Simulation summary

* CsGdTe2 (space group R-3m): r2SCAN+rVV10 principal EFG component V_zz at the Cs site -10.1 ×10²¹ V/m², Cs quadrupolar asymmetry parameter η_Q 0.00, absolute value of eQV_zz/h at the cesium nucleus 0.836 MHz, position of the highest-frequency peak in the cesium NQR spectrum 0.179 MHz, principal EFG component V_zz at the Gd site 1.12 ×10²¹ V/m², Gd quadrupolar asymmetry parameter η_Q 0.06
* CsLiPu2S4 (space group Cmcm): r2SCAN+rVV10 calculated band-gap energy 0.20 eV
* Ba2PuTaO6 (space group Fm-3m, cubic): DFT-r2SCAN energy above hull (E_hull) 9 meV atom⁻¹, atomization energy per atom 6.54 eV/atom, density ρ 8.33 g/cm³, DFT+SOC formation energy -3.305 eV/atom
* Cs2NaCoF6 (space group C2/m, monoclinic): r2SCAN+U root-mean-square displacement of cobalt atoms along a at 298 K 0.097 Å, RMS atomic displacement (Co, b axis, 298 K) 0.098 Å, 298 K rms displacement ⟨u_c²⟩^(1/2) of cobalt atoms 0.097 Å, root-mean-square displacement of fluorine atoms along a at 298 K 0.132 Å, RMS atomic displacement (F, b axis, 298 K) 0.136 Å, 298 K rms displacement ⟨u_c²⟩^(1/2) of fluorine atoms 0.136 Å
* gasparite-(Ce) (CeAsO4): r2SCAN+U elastic stiffness C46 -10.1 GPa
* Cu4SnP10 (space group R3m): DFT-r2SCAN phonon free energy F_ph(50 K) 49 meV atom⁻¹, phonon free energy F_ph(100 K) 47 meV atom⁻¹, phonon free energy F_ph(200 K) 33 meV atom⁻¹, phonon free energy F_ph(298 K) 11 meV atom⁻¹, phonon free energy F_ph(600 K) -96 meV atom⁻¹, phonon free energy F_ph(1000 K) -296 meV atom⁻¹
* LaY3Mo4O14 (space group P-1, triclinic): r2SCAN+U m_e* 1.70 mₑ
* InAu2Sb (space group Pm, monoclinic), uniaxial strain ∥ [010]: -1.5%: rev-vdW-DF2 density of electronic states g(E) within roughly 0.2 eV on either side of the Fermi level 0.408 states/eV per atom, Fermi velocity averaged over the Fermi surface 8.673 10⁵ m/s, strain energy per atom 0.596 meV atom⁻¹, uniaxial stress (tension positive) -0.515 GPa
* AgCuTiS3 (space group P21/m, monoclinic): DFT-r2SCAN ⟨V_Bader⟩(Ag) 18.0 Å3, ⟨V_Bader⟩(Cu) 12.5 Å3, ⟨V_Bader⟩(Ti) 9.0 Å3, ⟨V_Bader⟩(S) 23.4 Å3
* C14H22O4 (space group P21, monoclinic): r2SCAN+rVV10 shifted to the HSE06 gap n(589 nm) nearly ⊥ ab 1.60, n (E ∥ b, λ = 589 nm) 1.62, refractive index at 589 nm in a direction 4° from the a axis 1.62
* KPF6 (space group R-3, rhombohedral): DFT-r2SCAN 1D u_rms(K) at 298 K 0.158 Å, 1D u_rms(P) at 298 K 0.126 Å, 1D u_rms(F) at 298 K 0.167 Å
* NbRh5In4(110) surface (space group P4/mmm, tetragonal), 8.6 Å thick film: HISS calculated band-gap energy 0.00 eV
* TiAl7 (space group Fm-3m): DFT-r2SCAN bulk modulus K 102 GPa
* ZnInPS (space group R3m, rhombohedral), indium-on-zinc antisite (In_Zn): r2SCAN with HSE06 band edges unpaired-spin count for q = +1 0.00, unpaired-spin count for q = 0 1, unpaired-spin count for q = -1 0.00
* MgNi2F6 (space group P-31m, trigonal): r2SCAN+U 1D u_rms(Mg) at 0 K 0.050 Å, 1D u_rms(Ni) at 0 K 0.040 Å, 1D u_rms(F) at 0 K 0.058 Å
* RbFeOsO6 (space group P312): r2SCAN+U mean atomic volume 16.2 A^3/atom
* ZnB2O4 (space group I-42d, tetragonal): r2SCAN+rVV10 formation energy -2.34 eV/atom
* CaLa2GeO6 (space group R-3, rhombohedral): DFT-HSE06 optical permittivity ε_opt 4.08, real part of the refractive index 2.02, Δn 0.058, sub-gap reflectivity R 0.114, high-frequency polarizability α_∞ 15.9 Å³ per formula unit
* hexagonal La2O3 (space group P-3m1), Hf on La's site: DFT-HSE06 PL band width W(300 K) for electron capture by the +2 state 0.78 eV
* Ir (001) coating on ZnAl2O4 (001): r2SCAN+rVV10 (remark: this method failed a lab check: a work of adhesion's change between two substrates) separation work 1.40 J/m^2, interfacial work of adhesion (bounded above by 2γ of the metal) 1.40 J/m^2, θ_c 127 deg
* Ra2MnF6 (space group P-3m1): r2SCAN+U energy above hull (E_hull) 0.0 meV atom⁻¹, density ρ 7.14 g/cm³, DFT+SOC formation energy -3.720 eV/atom
* Li2PbMnF6 (space group R3, rhombohedral): r2SCAN+U energy above hull (E_hull) 43 meV atom⁻¹, density ρ 5.48 g/cm³, DFT+SOC formation energy -2.849 eV/atom
* MnAu3Zn (space group P21/m, monoclinic): DFT-r2SCAN minimum gold–zinc bond distance d_min 2.72 Å, minimum manganese–gold bond distance d_min 2.73 Å
* KNaCo2Br8 (space group P1): DFT-HSE06 highest Co on-site moment magnitude within atom-centered spheres 2.87 μB, highest Br on-site moment magnitude within atom-centered spheres 0.17 μB
* SrCu9Si2 (space group I41/amd, tetragonal): DFT-r2SCAN ε_2^inter(0.5 eV) 121, ε_2^inter(0.75 eV) 74, ε_2^inter(1 eV) 45, ε_2^inter(1.25 eV) 25, ε_2^inter(1.5 eV) 16, ε_2^inter(2 eV) 10
* Ru5Rh (space group P-6m2, hexagonal), neutral nitrogen at an interstitial site (N_i), 54-atom supercell, Rh-rich conditions: DFT-r2SCAN (remark: doubtful) energy of formation 2.10 eV
* Y8AsP3Te3 (space group R-3m, rhombohedral): r2SCAN+rVV10 mean atomic volume 26.8 A^3/atom
* RhZn3Ga (space group P213, cubic): DFT-r2SCAN real part of the relative permittivity at 633 nm 0.63, imaginary part of the dielectric function at 633 nm 24
* Sr2CuFeO3Se (space group P4/nmm, tetragonal): PET-OMat-S (machine-learned potential) bulk modulus K 85 GPa
* Zr2Nb2Au (space group I4/mmm, tetragonal): DFT-r2SCAN principal EFG component V_zz at the Zr site 1.29 ×10²¹ V/m², Zr quadrupolar asymmetry parameter η_Q 0.00, absolute value of eQV_zz/h at the zirconium nucleus 5.47 MHz, position of the highest-frequency peak in the zirconium NQR spectrum 1.64 MHz, principal EFG component V_zz at the Nb site 6.16 ×10²¹ V/m², Nb quadrupolar asymmetry parameter η_Q 0.00
* Zr6PdTe2(10-10) surface (space group P-62m, hexagonal), 6.7 Å thick film: DFT-HSE06 (remark: doubtful: it includes the strain energy of another functional's geometry) γ_surf 1.44 J/m^2
* LaMgAg (space group P-62m, hexagonal): DFT-r2SCAN formation energy -0.27 eV/atom